crystal & symmetry & case & method & remark & result & experiment \\
\hline
In3Ga3S2Se4 & P3m1, No. 156 & Cl_Se center (site 1 of 4), substituted fraction x = 1/12 & r²SCAN+D3(BJ) & - & lattice constant a 3.815 Å; lattice constant c 24.55 Å; mean distance from the doped site to its 3 nearest neighbours 2.686 Å; change in volume per atom -0.382 % & - \\
wurtzite-derived Mg2SbN3 & Cmc2_1, No. 36 & vanadium substituting for magnesium, chemical potential limit: equilibrium with host decomposition phases & r²SCAN with HSE06 band edges & further charges may be stable & formation energy with Fermi level in mid gap 2.10 eV & - \\
Nb2CoPt & P4/mmm & - & r2SCAN meta-GGA & - & reflectance (450 nm) 56 %; reflectance (550 nm) 61 %; reflectance (633 nm) 60 %; reflectance (650 nm) 62 % & - \\
CaSn2O5 & C2/c, No. 15 & - & r²SCAN+D3(BJ)-ATM & - & formation energy -2.17 eV/atom & - \\
alpha-quartz SiO2 & - & C_O-S_O pair & PBE0 & C_O–S_O(+3) may not be converged; the host may rearrange around C_O–S_O(+2) & transition level above valence band (+3/+2) 0.56 eV & - \\
SrCaHgP2 & Cmc21 & - & PET-MAD-S 1.6 (machine-learned potential) & - & lowest optical phonon at the zone centre (negative if imaginary) 51.73 cm⁻¹; mean lattice thermal conductivity at 300 K 1.302 W/(m K); mean lattice thermal conductivity at 300 K with a single isotope of each element 1.306 W/(m K) & - \\
K2AuBi & Cmcm, No. 63 & - & r²SCAN+rVV10 & - & volume 34.4 Å³/atom & - \\
Hf2Pd2InBi & I-42d & electrons & r²SCAN+SOC & The undoped crystal's own electrons and holes change the coefficient by 10 μV/K or more up to 10¹⁹ per cm³ at 600 K and up to 10²⁰ at 900 K, and the second set's often at heavier doping and lower temperature too. Those values hang on the gap, and on giving electrons and holes the same relaxation time. HSE06 gives these bands a gap of 0.46 eV & highest power factor over relaxation time (300 K) 13 ×10¹⁰ W/(m K² s); highest power factor over relaxation time (600 K) 32 ×10¹⁰ W/(m K² s); highest power factor over relaxation time (900 K) 54 ×10¹⁰ W/(m K² s) & - \\
Ra3MgTa2O9 & P-3m1, No. 164 & - & r2SCAN meta-GGA & - & energy above hull 0.0 meV/atom; cohesive energy 6.38 eV/atom; density 9.36 g/cm³; formation energy with spin-orbit coupling -3.207 eV/atom & - \\
Pr3Sn & Pm-3m, No. 221 & - & r2SCAN meta-GGA & - & unscreened plasma energy of free electrons 4.20 eV; lowest plasmon 12.60 eV; plasmonic quality −ε1/ε2 at 633 nm 0.51; sunlight absorbed by an opaque piece 37 %; daylight through a 10 nm film 30 %; mean interband ε2 from 800 to 2500 nm 41 & - \\
ordered Ge0.375Sn0.375Si0.25 & Cm, No. 8 & - & r2SCAN meta-GGA & - & volume 26.2 Å³/atom & - \\
SrFe2B6 & Immm & - & r2SCAN meta-GGA & - & mean Bader charge (Sr) 1.32 e; mean Bader charge (Fe) 0.56 e; mean Bader charge (B) -0.41 e & - \\
Na3Li2Cu3Ti4O12 & Cmcm & - & r²SCAN+U & without LO-TO splitting & highest zone-center phonon 772 cm-1 & - \\
Ca2PdGe2 & C2/m, No. 12 & - & r2SCAN meta-GGA & - & wavelength (dip in reflectance) 680 nm; reflectance (dip in reflectance) 38 % & - \\
Li2CaNbF8 & I-4, No. 82 & - & HSE06 hybrid DFT & - & calculated band gap 3.21 eV & - \\
GaP (100)/SrTiO3 (100) junction, fit 2 & - & - & r²SCAN+rVV10 & - & work of separation 1.39 J/m²; shortest distance across 1.87 Å; interface dipole 0.341 eV & - \\
Zn2In2S5 & R3m & - & r²SCAN+rVV10 & - & distance to the next valence band 0.00 eV & - \\
inverse spinel NiGa2O4 & Imma, No. 74 & - & r²SCAN+U & - & largest spin moment within a sphere 1.69 μB; best other order less best altermagnet -12 meV per magnetic atom & - \\
ordered Cd0.2Zn0.8Se & R3m, No. 160 & electrons & r²SCAN+SOC & - & Seebeck coefficient at 300 K (doping 1e+18 per cm³) -226 μV/K; Seebeck coefficient at 300 K (doping 1e+19 per cm³) -78 μV/K; Seebeck coefficient at 300 K (doping 1e+20 per cm³) -22 μV/K & - \\
FrMgCoF6 & Imma, No. 74 & - & HSE06 hybrid DFT & - & sizes of the largest moments within atomic spheres (Co) 3.21 μB; sizes of the largest moments within atomic spheres (F) 0.10 μB & - \\
Ag3CrCl2F6 & C2/m, No. 12 & - & HSE06 hybrid DFT & - & calculated gap of one spin 3.43 eV & - \\
Al8C3N4 & R-3m, No. 166 & B_C center (6-fold site), substituted fraction x = 1/9 & PET-MAD-S 1.6 (machine-learned potential) & - & substitution energy 0.37 eV & - \\
YSc2Au & Cmcm, No. 63 & - & r2SCAN meta-GGA & - & magnetisation 0.18 T; spin polarisation at Fermi level 30 % & - \\
cubic Na3Sb & - & - & r²SCAN+rVV10 & - & calculated band gap 1.17 eV & Na3Sb (hexagonal, P63/mmc): band gap 1.1 eV (n-type photocathode) \\
CaCoIr & Imma, No. 74 & - & r2SCAN meta-GGA & - & interband ε2 (3 eV) 11; interband ε2 (5 eV) 6.1 & - \\
Ru2Ni6Si3Ge & Pm, No. 6 & - & PET-OMat-S (machine-learned potential) & - & shear modulus (Hill average) 65.63 GPa; Young's modulus (Hill average) 177.6 GPa; highest zone-centre vibration of the computed cell 402.8 cm⁻¹; energy of mixing from RuNi3Ge2 and RuNi3Si2 in the Pmc21 structure -4.234 meV/atom; Poisson's ratio (Hill average) 0.353; longitudinal speed of sound in a polycrystal 5.919 km/s & - \\
thortveitite-type Sc2Ge2O7 & C2/m, No. 12 & Cl_O center, 2c site (0, 0, 0.5), most favorable growth conditions for this defect & r²SCAN with HSE06 band edges & further charges may be stable; The perfect crystal gains by a distortion that a defect or a carrier set off in another calculation, so it is probably unstable at 0 K, and these numbers are for the undistorted form & formation energy with Fermi level in mid gap 0.86 eV & - \\
In2CrS4 & Imma & - & r2SCAN meta-GGA & - & states at the Fermi level 0.079 per eV per atom & - \\
HfIrCu & Cmcm, No. 63 & - & r2SCAN meta-GGA & - & states at the Fermi level per eV per atom of its element (Hf 5d) 0.83; states at the Fermi level per eV per atom of its element (Ir 5d) 0.23; states at the Fermi level per eV per atom of its element (Cu 3d) 0.19 & - \\
CaYZn & I4mm & - & r2SCAN meta-GGA & - & field gradient Vzz (Ca) -1.04 ×10²¹ V/m²; field gradient's asymmetry (Ca) 0.00; quadrupole coupling size (Ca) 1.03 MHz; highest NQR line (Ca) 0.221 MHz; field gradient Vzz (Y) -0.03 ×10²¹ V/m²; field gradient Vzz (Zn) 0.41 ×10²¹ V/m² & - \\
Cr5Mn & Cmmm & - & r2SCAN meta-GGA & - & elastic constant (C44) 101 GPa; elastic constant (C55) 101 GPa; elastic constant (C66) 70.6 GPa & - \\
Bi2O2Se (101)/MgSe (100) junction & - & - & r²SCAN+rVV10 & - & work of separation 0.49 J/m²; shortest distance across 2.02 Å; interface dipole -0.85 eV & - \\